Simulation summary

* zircon-type lutetium arsenate: Boltzmann equation in r2SCAN relative coherence contribution to the lattice thermal conductivity at 300 K (BTE, r2SCAN) 2.99 %, lattice thermal conductivity anisotropy ratio κ_max/κ_min at 300 K (BTE, r2SCAN) 1.28, lowest directional κL at 300 K (r2SCAN, phonon BTE) 9.74 W/m·K, mean phonon Γ/ω at 300 K (r2SCAN BTE) 1.39 %, average κL (r2SCAN, 300 K) 10.65 W/m·K
* rhombohedral NaLi3(NO3)4 [R32, no. 155]: HSE06 theoretical smallest direct gap 4.92 eV, theoretical band gap including spin-orbit coupling 4.92 eV
* cubic CdZn3S4 [P-43m, no. 215], S_Zn: r2SCAN with HSE06 band edges 300 K emission peak width (FWHM) for capture of a VBM hole by the -1 charge state 0.59 eV
* cubic lithium iodide (LiI) [Fm-3m, no. 225], (110) slab, 6.3 Å film: sX-LDA (remark: doubtful: it includes the strain energy of another functional's geometry) specific surface energy 0.31 J m⁻²
* NiIr2Zn5 [I4/mmm]: r2SCAN bulk modulus 183 GPa
* trigonal Ge2As2Te5 [P-3m1, no. 164], -1.6% biaxial strain in the (10-10) plane: rVV10 lowest zone-centre optic mode frequency (negative when imaginary) -84.06 cm^-1
* tetragonal CaSc3Pt4 [P4/mmm, no. 123]: r2SCAN enthalpy of formation -1.20 eV/atom
* tetragonal TiNi5Si [P4/mmm, no. 123], Fe_Ni (12-fold site), 1 in 20: HSE06 DOS within ~0.4 eV of EF 0.175 states/eV per atom